Li3Ce3HfS8 [R-3m]; DFT-r2SCAN; energy above the convex hull 47 meV per atom; cohesive energy (E_coh) 5.12 eV/atom; ρ 4.21 g/cm3; formation energy E_f calculated with spin–orbit coupling (SOC) -2.011 eV/atom
TlTh2(PO4)3 [C2/c]; DFT-r2SCAN; energy above the convex hull 0.0 meV per atom; cohesive energy (E_coh) 6.24 eV/atom; ρ 6.44 g/cm3; formation energy E_f calculated with spin–orbit coupling (SOC) -2.997 eV/atom
AcMgRbCl6 [P-31c]; r2SCAN+rVV10; energy above the convex hull 110 meV per atom; cohesive energy (E_coh) 4.08 eV/atom; ρ 3.12 g/cm3; formation energy E_f calculated with spin–orbit coupling (SOC) -2.486 eV/atom
Sr2Ag(PO4)2 [C2/m]; DFT-r2SCAN; energy above the convex hull 4 meV per atom; cohesive energy (E_coh) 5.35 eV/atom; ρ 4.07 g/cm3